r2SCAN run on NdMnSi (space group P4/nmm, no. 129) finished: crystal density = 6.00 g/cm3, E_hull (compound itself excluded from the hull) = -57 meV/atom
r2SCAN+rVV10 run on a-Hf0.6Y0.34Nb0.06O1.86 (remark: a learned potential made the glass) finished: volumetric mass density = 7.84 g/cm3
r2SCAN run on CuRuTeO6 (space group C2/c) finished: crystal density = 6.37 g/cm3
r2SCAN run on ZnWO4 (space group P2/c) finished: crystal density = 7.91 g/cm3, E_hull (compound itself excluded from the hull) = -54 meV/atom, atomization energy per atom = 5.61 eV atom⁻¹; vs observed: density = 7.87 g/cm³
r2SCAN+U run on GaVMoO6 (space group P4_2nm, no. 102) finished: crystal density = 5.59 g/cm3
r2SCAN+rVV10 run on CuIn3Sb2Te2 (space group Cmm2) finished: crystal density = 5.81 g/cm3, E_hull (compound itself excluded from the hull) = 26 meV/atom, atomization energy per atom = 3.08 eV atom⁻¹
r2SCAN run on Bi3ScO6 (space group Ia-3, no. 206) finished: crystal density = 8.10 g/cm3, E_hull (compound itself excluded from the hull) = 123 meV/atom, atomization energy per atom = 4.60 eV atom⁻¹
r2SCAN run on pyrite-type MgSe2 (space group Pa-3) finished: crystal density = 4.480 g/cm3, average nearest-neighbour interatomic distance = 2.493 angstrom, a-axis length = 6.465 angstrom, mean nearest-neighbour distance of Se = 2.378 angstrom
r2SCAN run on PtGa2TiO6 (space group P2/m, no. 10), nonmagnetic calculation finished: crystal density = 7.07 g/cm3, atomization energy per atom = 5.24 eV atom⁻¹, density of states at the Fermi energy = 0.126 per eV per atom
r2SCAN+rVV10 run on a-Si0.5K0.3Ge0.2O1.55 (remark: a learned potential made the glass; the cells have voids) finished: volumetric mass density = 2.63 g/cm3
r2SCAN+rVV10 run on a-Si0.88P0.12O2.06 (remark: a learned potential made the glass) finished: volumetric mass density = 2.32 g/cm3
r2SCAN run on CaMg(TeO3)2 (space group Pnma) finished: crystal density = 4.82 g/cm3, atomization energy per atom = 4.50 eV atom⁻¹